At the r2SCAN+rVV10 level, FH$_{2}$Lu$_{3}$O$_{3}$ [Imm2, #44] shows a cell volume V of 208.3 Å³ and a number of formula units Z of 2.

At the SevenNet-l3i5 (machine-learned potential) level, NaLiTe2 [P63/mmc] shows a unit cell volume of 228.8 Å³ and a number of atoms in the cell of 8.

According to DFT-r2SCAN, Cu$_{3}$Pd$_{4}$Zn [I4/mmm, #139] has a unit cell volume of 213.8 Å³, a number of atoms in the cell of 16 and a volume per atom of 13.36 Å³.

According to DFT-PBEsol, LiFeAs [P4/nmm] has a conventional cell volume (Z = 2) of 84.54 Å³.

At the DFT-r2SCAN level, BeH$_{4}$Li$_{2}$ [Fd-3m, #227] shows a unit-cell volume of 1024 Å³ and a number of atoms in the cell of 56.

According to DFT-r2SCAN, beta-AlCo has a cell volume V of 22.45 Å³, a number of atoms in the cell of 2 and a volume per atom of 11.23 Å³.

According to r2SCANh, Ca$_{4}$F$_{8}$N$_{9}$Na$_{3}$ [C2/m, #12] has a unit-cell volume (Z = 2) of 677.3 Å³.

At the r2SCAN+rVV10 level, Rb3Cu2Ge2Cl13 [Pmm2] shows a cell volume (20 atoms) of 495.2 Å³.

At the DFT-HSE06 level, Ba16Sr7HgU8O48 [I4/mmm] shows a volume of the conventional unit cell (160 atoms) of 2810 Å³ and a volume per atom of 17.56 Å³.

At the OFR2 level, AlMoNiW$_{5}$ [Pmm2, #25] shows a unit cell volume (Z = 1) of 118.7 Å³ and a volume per atom of 14.83 Å³.

At the DFT-r2SCAN level, AsSe$_{4}$Tl$_{3}$ [R3m, #160] shows a conventional cell volume (hexagonal axes) of 718.3 Å³, a number of formula units Z of 3 and a volume per atom of 29.93 Å³.

At the DFT-PBEsol level, Rh$_{2}$Si$_{2}$U [Fmmm, #69] shows a volume of the conventional unit cell (Z = 4) of 314.5 Å³.

At the TPSS level, O$_{9}$SnSr$_{3}$Ti$_{2}$ [P4/mmm, #123] shows a unit cell volume (Z = 1) of 190.1 Å³.

According to DFT-r2SCAN, In$_{5}$P$_{4}$Sb [Cm, #8] has a conventional cell volume (20 atoms) of 548.5 Å³ and a volume per atom of 27.42 Å³.

At the DFT-r2SCAN level, C$_{3}$Ge$_{4}$Si$_{5}$ [Pm, #6] shows a conventional cell volume of 192.7 Å³ and a number of atoms in the cell of 12.

At the WC level, CaGaPtY [Amm2, #38] shows a cell volume V of 183.6 Å³ and a number of formula units Z of 2.

According to DFT-r2SCAN, Fe2Al3Si3 [P21/c] has a unit cell volume (Z = 8) of 831.4 Å³.

According to DFT-r2SCAN, Au$_{2}$CdGeSe$_{3}$Te [Cm, #8] has a unit cell volume of 435.2 Å³, a number of formula units Z of 2 and a volume per atom of 27.20 Å³.

At the r2SCAN+rVV10 level, Au$_{3}$Ba$_{2}$Sb$_{4}$Sc [P-4m2, #115] shows a cell volume (10 atoms) of 271.3 Å³.

At the r2SCAN+rVV10 level, BaHg(CO3)2 [R-3] shows a conventional cell volume (hexagonal axes, 30 atoms) of 427.2 Å³ and a volume per atom of 14.24 Å³.

At the DFT-PBEsol level, Al$_{4}$InSb$_{5}$ [Cm, #8] shows a unit cell volume (20 atoms) of 605.9 Å³.

At the DFT-PBEsol level, Cu2Sb2O2SSe [P4mm] shows a unit cell volume (Z = 1) of 123.0 Å³.

According to r2SCAN+U, Ti3O5 [C2/m] has a unit cell volume of 359.7 Å³, a number of formula units Z of 4 and a volume per atom of 11.24 Å³.

According to r2SCAN+rVV10, Ba$_{6}$IrO$_{2}$ [C2/c, #15] has a unit-cell volume of 1534 Å³ and a number of atoms in the cell of 36.